crystal; symmetry; system; theory; remark; result; experiment
Ce2ReC2; Pnma; -; r²SCAN; -; "electrons per atom (filled shells, Ce 5d) 2.2; band centre from the Fermi level (filled shells, Ce 5d) -2.60 eV; electrons per atom (filled shells, Ce 4f) 1.0; band centre from the Fermi level (filled shells, Ce 4f) -0.68 eV; electrons per atom (filled shells, Re 5d) 5.6; band centre from the Fermi level (filled shells, Re 5d) -3.20 eV"; -
NbAg3Au; Cm; -; PBEsol+DMFT; -; "largest lasting moment of a d shell in the paramagnet 0.720 μB; largest instantaneous moment of a d shell 1.960 μB; mass enhancement of the quasiparticles 1.407"; -
tetrataenite (NiFe); -; Ag-for-Fe substitution (AgFe), sublattice concentration 1/16; r²SCAN; -; "lattice constant a 2.531 Å; lattice constant c 3.540 Å; mean distance from the doped site to its 12 nearest neighbours 2.573 Å; change in volume per atom 1.562 %"; -
HgICl2; P-1; -; HSE06; -; "theoretical least direct gap 0.70 eV; theoretical band gap with spin-orbit coupling 0.65 eV; theoretical least direct gap with spin-orbit coupling 0.67 eV"; -
Li3Ag2Cu; Amm2; -1% biaxial strain in the (001) plane; PBEsol; -; theoretical band gap 0.00 eV; -
C12H7Cl2NO6; Pc; -; r2SCAN+rVV10; -; "energy above hull 274 meV/atom; cohesive energy 5.18 eV/atom; density 1.82 g/cm³"; -
AgPtSe4; Imma; -; r2SCAN+rVV10; -; resistivity times mean free path along worst axis 294 ×10⁻¹⁶ Ω m²; -
ScZn2Al; Cmcm; -; r²SCAN; -; "absorption of a small sphere in water (400 to 700 nm) 16 μm²/μm³; absorption of a small sphere in water (700 to 1350 nm) 4.4 μm²/μm³"; -
Pd2Pt2Al; I4/mmm; in the unit cell of Pd2Au2Al; WC; -; density of states within about 0.2 eV of the Fermi level 1.123 states/eV per atom; -
TlCu3S2; P-3m1; -; r²SCAN; doubtful: two programs disagree under PBEsol; lowest optical phonon at the zone centre (negative if imaginary) 42.79 cm⁻¹; -
MgSnP2; I-42d; -; r²SCAN; -; highest polar longitudinal frequency 388 cm-1; -
Ag2GaAlO4; P-3m1; -; HSE06; -; theoretical band gap 2.42 eV; -
orthorhombic barium orthosilicate; Pnma; Pm-for-Ba substitution (PmBa), 4c site (0.01, 0.25, 0.19); r2SCAN with HSE06 band edges; further charges may be stable; "unpaired electrons outside 4f shells (charge +1) 0.00; unpaired electrons outside 4f shells (charge 0) 1"; -
Zr6RuIn2; P-62m; -; r²SCAN; -; "field gradient Vzz (Ru) 16.2 ×10²¹ V/m²; field gradient's asymmetry (Ru) 0.00; quadrupole coupling size (Ru) 180 MHz; highest NQR line (Ru) 54.1 MHz; field gradient Vzz (In) 16.9 ×10²¹ V/m²; field gradient's asymmetry (In) 0.00"; -
CoFeRhSe4; P4122; -; r²SCAN; -; theoretical least direct gap 0.28 eV; -
SrLa2WO7; P21/c; -; r²SCAN; -; distance to the next valence band 0.00 eV; -
GeTa2Te4; P21/c; -; r2SCAN+rVV10; -; formation energy -0.43 eV per atom; -
LiMnAs2O7; P1; -; r2SCAN+U; -; net magnetic moment 0.00 μB per atom; -
MoSi2-type Ti2Pd; I4/mmm; -; r²SCAN; -; "mean on site force constant (Ti) 155 N/m; mean on site force constant (Pd) 77 N/m"; -
BaMgAuGa2; Imm2; -; r²SCAN; -; "elastic constant (C11) 94.7 GPa; elastic constant (C12) 24.2 GPa; elastic constant (C13) 44.5 GPa; elastic constant (C22) 101 GPa; elastic constant (C23) 39.1 GPa; elastic constant (C33) 81.1 GPa"; -
In8Sn3; C2/m; (1 1 0) surface, 8.7 Å thin film; r²SCAN; -; work function 4.02 eV; -
PbAc2Sc2S7; Cmc21; -; r2SCAN+rVV10; -; volume 25.4 Å³ per atom; -
ZrCo2Ge3; I4/mmm; -; BEEF-vdW; doubtful: it includes the strain energy of another functional's geometry; formation energy -0.35 eV per atom; -
Rb2CaEuSb2; P-4m2; -; r2SCAN+rVV10 shifted to the HSE06 gap; -; "theoretical onset above band gap 0.08 eV; onset of direct absorption at 10 per μm 3.68 eV; direct absorption at 589 nm 3.5 per μm; efficiency of an ideal solar cell 0.5 μm thick by direct absorption 21.5 %"; -
orthorhombic yttrium fluoride; Pnma; -; HSE06; -; "theoretical least direct gap 10.06 eV; theoretical band gap with spin-orbit coupling 10.05 eV; density 4.90 g/cm³; energy above competing phases -1020 meV/atom"; density = 5.069 g/cm³
Si2CSn; Fmm2; -; PET-OMAD-S (machine-learned potential); -; lowest optical phonon at the zone centre (negative if imaginary) 141.0 cm⁻¹; -
YTe2S; Cmcm; -; r2SCAN+D4; -; "barrier to sliding 3.63 meV/Å²; barrier to sliding, at the harder gap if there are two 3.63 meV/Å²"; -
SrRh6Sb4; P-6m2; -; r²SCAN; -; "colour CIELAB (L*) 78; colour CIELAB (a*) -5; colour CIELAB (b*) 6; colour CIELAB (C*) 7"; -
alumina; C2/c; (0 1 0) surface, 8.6 Å thin film; HSE06; -; "mean distance to the nearest neighbour 1.759 Å; distance between the film's outermost nuclei 7.322 Å; shortest distance between two atoms 1.700 Å"; -
YInSi2O7; C2; -; r²SCAN; -; "mean distance from In to its 6 nearest neighbours 2.178 Å; mean distance from Y to its 6 nearest neighbours 2.277 Å"; -
wurtzite zinc oxide; -; Ga-for-Zn substitution (GaZn); HSE06; -; net spin moment (charge +1) 0 μB; -
Y4Cu4Se3STe4; Pm; -; PET-MAD-S 1.6 (machine-learned potential); -; bulk modulus 30 GPa; -